Calculated properties

HSE06 gives BaCuPS4 [I-4] a calculated bandgap of 3.45 eV.
HSE06 gives α-FeP4 a calculated bandgap of 2.04 eV. When FeP4 (P21/c) is measured, the band gap is 0.32 eV (monoclinic, 300 K, thermal gap, twice the resistivity activation energy, resistivity vs temperature).
HSE06 gives Sr2IrO4 [I4/mmm] a calculated bandgap of 0.00 eV. When Sr2IrO4 (I41/acd) is measured, the band gap is 0.62 eV (charge gap, approximate).
r²SCAN gives ordered YAl0.75Ga0.25O3 [P-1] a calculated bandgap of 6.33 eV.
HLE17 gives β-Mg2V2O7 (uniaxial [100] strain of +0.8%) a calculated bandgap of 2.67 eV.
HSE06+D3(BJ) gives CdPbSeTe [P3m1] (under an applied pressure of 3 GPa) a calculated bandgap of 0.35 eV.
r²SCAN predicts that Zr3Ti3GeSi2 [P-62m] has a calculated bandgap of 0.00 eV.
MVS predicts that Sc4GeSe3 [Cmmm] has a calculated bandgap of 0.00 eV.
PBEsol+SOC gives Zr2FeZn3 [R-3m] a calculated bandgap of 0.00 eV.
HSE06 gives Co4AmO8 [C2/m] a calculated bandgap of 0.67 eV.
HSE06 predicts that Ca3IrN3 [P6_3/m] has a calculated bandgap of 0.29 eV.
HSE06 gives Tl3SrZn2F9 [P-3m1] a calculated bandgap of 5.18 eV.
HSE06 gives a random alloy of Sb1.917Cr0.083S3 [Pnma] a calculated bandgap of 1.69 eV.
r²SCAN predicts that La2Ti2SiO9 [C2/m] has a calculated bandgap of 3.10 eV.
HSE06@PBE gives Y3AlO6 [R3] (under an applied pressure of 6 GPa) a calculated bandgap of 6.49 eV.
HSE06 predicts that Li2SrSnSe4 [I-42m] has a calculated bandgap of 2.62 eV.
HSE06 predicts that CaMg6NiO8 [P4/mmm] has a calculated bandgap of 4.91 eV.
HSE06 gives K4FeTe3 [P21/m] a calculated bandgap of 2.86 eV.
r²SCAN predicts that SrNi4In [F-43m] has a calculated bandgap of 0.00 eV.
r2SCAN+rVV10 predicts that ordered FrBr0.5Cl3.5 [I4/mmm] has a calculated bandgap of 2.19 eV.
HSE06 gives BiTeI [P3m1] a calculated bandgap of 1.72 eV. Experimentally, it has a band gap of 0.38 eV.
HISS predicts that Pd2Si [P-62m] (-2% biaxial strain in the (10-10) plane) has a calculated bandgap of 0.00 eV. As measured, unstrained Pd2Si (P-62m) has a band gap of 0 eV (a metal, no gap).
AM05 gives Ag5Ni3 [P2/m] a calculated bandgap of 0.00 eV.
r²SCAN gives Cu6Au5Sb [Immm] a calculated bandgap of 0.00 eV.